Calculations on Na substituting for Hf (Na(Hf)) in o-HfO2 (space group Pca2_1) with r2SCAN with HSE06 band edges (remark: further charges may be stable) yield a no. of unpaired e⁻ (charge -1) of 0.00, a no. of unpaired e⁻ (charge -2) of 1 and a no. of unpaired e⁻ (charge -3) of 0.00.
Calculations on VGaF6 (space group R-3) with WC yield a highest spin moment of any atom of 1.826 μB.